Simulation summary

r2SCAN run on intermetallic Ti3MoNi (space group Cmcm) finished: EFG V_zz (Mo) = -1.33 ×10²¹ V/m², molybdenum electric field gradient (EFG) asymmetry parameter = 0.63, magnitude of the Mo quadrupole coupling constant = 0.709 MHz, highest zero-field quadrupole resonance frequency of the Mo nuclei = 0.199 MHz, EFG V_zz (Ni) = 2.41 ×10²¹ V/m², nickel electric field gradient (EFG) asymmetry parameter = 0.13
r2SCAN+U run on lanthanum copper titanium oxide (LaCu3Ti4O12) (space group Im-3) finished: D(E_F) = 0.30 per eV per atom
HSE06 + SOC run on barium sulfide (BaS) (space group Pm-3m), n-type carriers finished: S at carrier concentration 1e+18 cm⁻³ and T = 900 K = -612 μV K⁻¹, S at carrier concentration 1e+19 cm⁻³ and T = 900 K = -415 μV K⁻¹, S at carrier concentration 1e+20 cm⁻³ and T = 900 K = -224 μV K⁻¹, S at carrier concentration 1e+21 cm⁻³ and T = 900 K = -77 μV K⁻¹
r2SCAN run on gallium titanium vanadium selenide (GaTi2V2Se8) (space group Imm2) finished: formation energy relative to the convex hull = 0.0 meV atom⁻¹, atomization energy per atom = 4.33 eV/atom, ρ = 5.27 g cm⁻³
r2SCAN+rVV10 run on NaGaGeS4 (space group I-4) finished: rigidity modulus = 12 GPa, Young's modulus E = 31 GPa
r2SCAN run on Sc5Zr4N10 (space group C2/m) finished: heat of formation = -2.00 eV/atom
optB86b-vdW run on intermetallic Ni4CuAl3 (space group P4/mmm) finished: N(E) within ~0.2 eV of E_F = 0.468 states/eV per atom
HSE06 run on barium strontium nickel oxide (BaSrNiO4) (space group I4mm) finished: size of the largest magnetic moment inside any nickel atomic sphere = 0.92 Bohr magnetons, size of the largest magnetic moment inside any oxygen atomic sphere = 0.27 Bohr magnetons
r2SCAN run on scandium germanide (Sc5Ge4) (space group Pnma), (100) slab, Ge termination above 2 Sc and 2 Sc finished: γ_surf = 1.37 J/m2
LAK run on KCdGeO3F (space group P-6m2) finished: calculated band gap = 1.44 eV
r2SCAN with spin-orbit coupling in second variation run on intermetallic Mn3Co2 (space group R-3m) finished: orbital moment m_L of the most magnetic atom calculated with r²SCAN = 0.006 Bohr magnetons
r2SCAN run on bismuth palladium rhodium oxide (Bi2Pd3RhO8) (space group P-1) (remark: metallic, and in good metals electrons carry most of the heat) finished: bulk-to-shear modulus ratio = 1.93, longitudinal sound velocity = 4.60 km/s, v_t = 2.55 km/s, mean sound speed = 2.84 km/s, θ_Debye = 363 K, lower limit of lattice thermal conductivity = 0.99 W/m·K
r2SCAN + SOC run on ordered Hg0.5Cd0.5Te0.5S0.5 (space group R3m), n-type carriers (remark: The undoped crystal's own electrons and holes change the coefficient by 10 μV/K or more up to 10¹⁹ per cm³ at 300 K, up to 10¹⁹ at 600 K and up to 10¹⁹ at 900 K, and the second set's often at heavier doping and lower temperature too. Those values hang on the gap, and on giving electrons and holes the same relaxation time. r2SCAN can close a real gap. HSE06 gives these bands a gap of 0.04 eV) finished: max. power factor/τ (T = 300 K) = 1.8 ×10¹⁰ W/(m K² s), max. power factor/τ (T = 600 K) = 4.0 ×10¹⁰ W/(m K² s), max. power factor/τ (T = 900 K) = 7.1 ×10¹⁰ W/(m K² s)
r2SCAN run on thallium lead osmium oxide (TlPb2OsO6) (space group P2_1/c) finished: minimum Os–O interatomic distance = 1.87 Å, minimum Pb–O interatomic distance = 2.39 Å, minimum Tl–O interatomic distance = 2.67 Å
r2SCAN run on indium selenide (In3Se4) (space group R-3m) finished: electron-phonon coupling parameter λ_ep = 0.72, percentage of the electron-phonon coupling constant λ from the three lowest branches = 54 %, superconducting T_c = 1.9 K, superconducting critical temperature T_c (anisotropic calculation) = 2.0 K, superconducting transition temperature from the McMillan formula = 2.2 K, Tc (Allen-Dynes) = 2.2 K
r2SCAN run on Mn2PdGa (space group I4/mmm) finished: V/N = 14.2 A^3/atom
r2SCAN run on RhCu2Au (space group P4/mmm) finished: density of states at the Fermi energy including spin-orbit interaction = 0.78 per eV per atom
r2SCAN+U run on O1-nickel dioxide (space group P-3m1) finished: net magnetic moment μ = 0.00 μ_B/atom
r2SCAN run on intermetallic FeIr5 (space group Cmmm) finished: V/N = 13.9 A^3/atom
r2SCAN run on LaY5Cu4 (space group P4/m), (111) surface finished: γ_surf = 1.10 J/m2
r2SCAN run on AgBO2 (space group I-42d) finished: C11 = 347 GPa, C12 = 134 GPa, C13 = 163 GPa, C33 = 276 GPa, C44 = 95.9 GPa, C66 = 80.7 GPa
r2SCAN run on intermetallic La2Ag3In4Ga (space group P-4m2) finished: La 5d orbital occupancy per atom = 2.1, occupied La 5d band center relative to the Fermi level = -1.84 eV, La 4f orbital occupancy per atom = 0.1, occupied La 4f band center relative to the Fermi level = -1.29 eV, Ag 4d orbital occupancy per atom = 9.7, occupied Ag 4d band center relative to the Fermi level = -5.19 eV
HSE06 run on Sb in place of Si at the interface of TiSi(101) on Si(001), 1.69×10¹⁴ per cm² (remark: a nearly equal site gives another shift; an idealized interface; the same calculation in r2SCAN failed its lab check) finished: dopant segregation energy (interface minus Si bulk) = -0.84 eV, ΔE_seg (TiSi bulk → interface) = -1.38 eV, solute partitioning energy from silicon into TiSi = 0.55 eV, Schottky barrier height change for electrons relative to the clean interface = -0.38 eV
r2SCAN run on MgSnBr6 (space group R-3), -1.5% biaxial strain in the (0001) plane finished: static relative permittivity = 11.0
r2SCAN run on half-Heusler ScPdSb (space group F-43m), (100) surface, ending in Pd over ScSb finished: work function Φ = 3.49 eV
r2SCAN run on yttrium gallium sulfide (Y6Ga2S3) (space group C2/m) finished: D(E_F) = 0.54 per eV per atom
r2SCAN run on ordered Cs0.5Li0.5NH2 (space group P6_222) finished: formation energy relative to the convex hull = 0.0 meV atom⁻¹, atomization energy per atom = 3.15 eV/atom, ρ = 2.98 g cm⁻³
r2SCAN+U run on gadolinium bismuth vanadium oxide (GdBiV2O8) (space group I-4m2) (remark: the magnetic order is undecided) finished: net magnetic moment μ = 0.58 μ_B/atom
r2SCAN run on lanthanum platinum tin silicide (LaPtSn2Si) (space group I4mm) finished: N(E) within ~0.2 eV of E_F = 0.263 states/eV per atom, arithmetic mean of the Voigt and Reuss shear moduli = 33.69 GPa, isotropic Young's modulus in the Voigt–Reuss–Hill (VRH) scheme = 90.13 GPa, C11 = 121.0 GPa, C12 = 77.45 GPa, C13 = 73.63 GPa
r2SCAN run on Heusler TiFe2Al finished: ρ = 6.375 g cm⁻³, nearest-neighbor distance averaged over all atoms = 2.508 Å, a = 5.793 Å, mean distance between the titanium site and the 8 closest atoms = 2.508 Å; vs experiment: a = 5.879 Å (L2_1)
r2SCAN run on amorphous SiO2/HfO2 stack with an oxide layer whose cations are 50% niobium and 50% terbium (remark: a learned potential made the glass) finished: ΔV_th = -0.138 V, Δt (thickness added to the stack) = 2.98 Å, energy per cation relative to the crystalline oxide = -0.126 eV
r2SCAN run on Hf2RhZn (space group P4/mmm) finished: D(E_F) = 0.52 per eV per atom